GaB6 in C2/m / r²SCAN / unit cell volume 1252 Å³ / number of formula units Z 20 / volume per atom 8.940 Å³
Fe2BP3O12 in P6_3/m / rVV10 / unit cell volume (Z = 2) 423.0 Å³ / volume per atom 11.75 Å³